## SmSI (0001)/MgSe (100)
r2SCAN+rVV10 with HSE06 band edges results
remark: 4f levels left out
valence band lineup (film measured from the substrate): -1.46 eV
conduction band lineup (film measured from the substrate): -0.82 eV

## I-42d CuGaS2(110) on P42/nmc ZrO2(001), fit 2
r2SCAN+rVV10 with HSE06 band edges results
valence band lineup (film measured from the substrate): 3.15 eV
conduction band lineup (film measured from the substrate): -0.362 eV

## CuBr (110)/AlGaAs2 (100) [zincblende (110)]
r2SCAN+rVV10 with dielectric-dependent hybrid r2SCAN band edges results
remark: not checked against measurements
valence band lineup (film measured from the substrate): -0.86 eV
conduction band lineup (film measured from the substrate): -0.04 eV

## RbNdS2 (0001)/Bi2Te3 (0001)
r2SCAN+rVV10 with HSE06 band edges results
remark: 4f levels left out
valence band lineup (film measured from the substrate): 0.598 eV
conduction band lineup (film measured from the substrate): 3.41 eV

## R3m MoS2(0001) on I4/mmm Sr3Ti2O7(001)
r2SCAN+rVV10 with HSE06 band edges results
valence band lineup (film measured from the substrate): -0.25 eV
conduction band lineup (film measured from the substrate): -2.29 eV

## FeAs2 (010)/LaYO3 (110), coincidence cell 2
r2SCAN+rVV10 with HSE06 band edges results
valence band lineup (film measured from the substrate): 2.83 eV
conduction band lineup (film measured from the substrate): -2.20 eV

## monoclinic HfZrO4 (10-2) [ferroelectric hafnia (210)]/hexagonal GaN (11-20)
r2SCAN+rVV10 with HSE06 band edges results
valence band lineup (film measured from the substrate): -1.45 eV
conduction band lineup (film measured from the substrate): 1.07 eV

## F-43m AlP(110) on I-42d ZnSnP2(110)
r2SCAN+rVV10 results
remark: not checked against measurements
valence band lineup (film measured from the substrate): -0.83 eV
conduction band lineup (film measured from the substrate): -0.24 eV

## RuSb2 (101)/Mg2NF (001)
r2SCAN+rVV10 with HSE06 band edges results
valence band lineup (film measured from the substrate): 1.65 eV
conduction band lineup (film measured from the substrate): -1.51 eV

## GdGaO3 (001)/Rb2PtS2 (001)
r2SCAN+rVV10 with HSE06 band edges results
remark: 4f levels left out
valence band lineup (film measured from the substrate): -4.08 eV
conduction band lineup (film measured from the substrate): -0.67 eV

## RuP2 (101)/LiCoO2 (10-14)
r2SCAN+rVV10 with HSE06 band edges results
valence band lineup (film measured from the substrate): 1.73 eV
conduction band lineup (film measured from the substrate): -1.48 eV

## ZnSe (110)/Ga2AsP (100) [zincblende (110)], coincidence cell 3
r2SCAN+rVV10 with dielectric-dependent hybrid r2SCAN band edges results
remark: this method missed its lab check
valence band lineup (film measured from the substrate): -1.03 eV
conduction band lineup (film measured from the substrate): -0.13 eV

## KNbO3 (010)/InGaSb2 (100) [zincblende (110)]
r2SCAN+rVV10 with HSE06 band edges results
valence band lineup (film measured from the substrate): -2.84 eV
conduction band lineup (film measured from the substrate): 0.34 eV

## P213 FeSi(100) on I-42m Cu2HgSiTe4(001)
r2SCAN+rVV10 with HSE06 band edges results
valence band lineup (film measured from the substrate): -0.26 eV
conduction band lineup (film measured from the substrate): 0.50 eV

## P-3m1 HfS2(0001) on P4/nmm SnO(001)
r2SCAN+rVV10 with HSE06 band edges results
valence band lineup (film measured from the substrate): -1.65 eV
conduction band lineup (film measured from the substrate): -0.04 eV

## C2/m ZnV2O6(10-1) on R-3c ZnCO3(10-14)
r2SCAN+rVV10 with HSE06 band edges results
valence band lineup (film measured from the substrate): -0.08 eV
conduction band lineup (film measured from the substrate): -2.33 eV